Simulation summary

* Cu2Al3 (space group P-3m1): PBE cell volume 75.09 Å³, number of formula units Z 1
* LuCr4C4 (space group I4/m): r2SCAN cell volume 190.0 Å³, number of formula units Z 2, volume per atom 10.55 Å³
* Ca2Rh2Ge (space group Fdd2): r2SCAN cell volume (40 atoms) 834.0 Å³
* PbAl2SnO6 (space group R3): MACE-MPA-0 (machine-learned potential) cell volume (hexagonal axes, 30 atoms) 341.0 Å³
* MgCu2SnOSe3 (space group Cm): MACE-MPA-0 (machine-learned potential) cell volume 339.6 Å³, number of atoms in the cell 16, volume per atom 21.22 Å³
* RuIrO4 (space group I41md): vdW-DF3-opt2 cell volume (Z = 4) 254.8 Å³, volume per atom 10.62 Å³
* Ag2Cu5 (space group I4/mmm): EAM (force field) cell volume 193.0 Å³, number of atoms in the cell 14
* AgCO3 (space group R-3c): CHGNet 0.3.0 (machine-learned potential) cell volume (hexagonal axes, Z = 6) 362.3 Å³
* RuPt3 (space group Pm-3m): PBE cell volume 60.64 Å³, number of formula units Z 1
* ZnGaON (space group Pmc21): HSE06 cell volume 94.08 Å³, number of formula units Z 2, volume per atom 11.76 Å³
* NiAs-type platinum monobismuthide: r2SCAN cell volume (4 atoms) 92.04 Å³, volume per atom 23.01 Å³
* Cs4CrS4 (space group I-42m): HSE06 cell volume 675.7 Å³, number of atoms in the cell 18